Q: What does r2SCAN-L give for Y<sub>2</sub>NiAg in Amm2, orthorhombic?
A: The cell volume V (Z = 2) is 179.3 Å³.